First-principles data

Task: estimate the DFT-r2SCAN result for YRh$_2$Ge$_2$ [P4/nmm].
Answer: reflectivity at 450 nm 46 %, reflectivity at 550 nm 47 %, reflectivity at 633 nm 58 % and reflectivity at 650 nm 57 %

Q: What does DFT-r2SCAN give for Ba$_2$SrB$_{18}$ [P4/mmm]?
A: The reflectivity at 450 nm is 31 %, the reflectivity at 550 nm is 32 %, the reflectivity at 633 nm is 31 % and the reflectivity at 650 nm is 31 %.

Q: What does DFT-r2SCAN give for La$_2$PtSn [Amm2]?
A: The reflectivity at 450 nm is 44 %, the reflectivity at 550 nm is 46 %, the reflectivity at 633 nm is 54 % and the reflectivity at 650 nm is 55 %.

Q: What does r2SCAN+rVV10 give for Ag2Te [P4212]?
A: The reflectivity at 450 nm is 50 %, the reflectivity at 550 nm is 42 %, the reflectivity at 633 nm is 38 % and the reflectivity at 650 nm is 37 %.

Q: What does DFT-r2SCAN give for Rb2NaZnF6 [Fm-3m]?
A: The reflectivity at 450 nm is 23 %, the reflectivity at 550 nm is 8 %, the reflectivity at 633 nm is 4 % and the reflectivity at 650 nm is 4 %.

Task: estimate the DFT-r2SCAN result for MgNiPtIn [F$\bar{4}$3m].
Answer: reflectivity at 450 nm 50 %, reflectivity at 550 nm 54 %, reflectivity at 633 nm 48 % and reflectivity at 650 nm 48 %

Task: estimate the DFT-r2SCAN result for La$_3$Pd$_2$Sn$_4$ [C2/m].
Answer: reflectivity at 450 nm 42 %, reflectivity at 550 nm 43 %, reflectivity at 633 nm 46 % and reflectivity at 650 nm 47 %

Task: estimate the DFT-r2SCAN result for Ag5Al [P-62m].
Answer: reflectivity at 450 nm 79 %, reflectivity at 550 nm 82 %, reflectivity at 633 nm 87 % and reflectivity at 650 nm 88 %

Q: What does DFT-r2SCAN give for Dy$_5$Si$_3$C [P6$_3$/mcm]?
A: The reflectivity at 450 nm is 43 %, the reflectivity at 550 nm is 47 %, the reflectivity at 633 nm is 42 % and the reflectivity at 650 nm is 41 %.

Task: estimate the DFT-r2SCAN result for Pt$_9$InGa$_2$ [P4/mmm].
Answer: reflectivity at 450 nm 66 %, reflectivity at 550 nm 64 %, reflectivity at 633 nm 62 % and reflectivity at 650 nm 62 %

Q: What does DFT-r2SCAN give for YRh$_2$GaGe [I4mm]?
A: The reflectivity at 450 nm is 44 %, the reflectivity at 550 nm is 51 %, the reflectivity at 633 nm is 58 % and the reflectivity at 650 nm is 57 %.

Q: What does DFT-r2SCAN give for La$_2$Ga$_2$Al$_5$ [P4/mmm]?
A: The reflectivity at 450 nm is 67 %, the reflectivity at 550 nm is 67 %, the reflectivity at 633 nm is 64 % and the reflectivity at 650 nm is 64 %.

Task: estimate the DFT-r2SCAN result for Nb$_5$VSb$_2$ [P$\bar{4}$m2].
Answer: reflectivity at 450 nm 56 %, reflectivity at 550 nm 59 %, reflectivity at 633 nm 59 % and reflectivity at 650 nm 59 %

Task: estimate the DFT-r2SCAN result for MgHfZn$_3$ [Cmcm].
Answer: reflectivity at 450 nm 60 %, reflectivity at 550 nm 56 %, reflectivity at 633 nm 60 % and reflectivity at 650 nm 60 %

Task: estimate the DFT-r2SCAN result for PuRh$_2$Au [P4/mmm].
Answer: reflectivity at 450 nm 56 %, reflectivity at 550 nm 50 %, reflectivity at 633 nm 47 % and reflectivity at 650 nm 47 %

Task: estimate the DFT-r2SCAN result for Sc4Rh2CuZn [R-3m].
Answer: reflectivity at 450 nm 34 %, reflectivity at 550 nm 36 %, reflectivity at 633 nm 42 % and reflectivity at 650 nm 43 %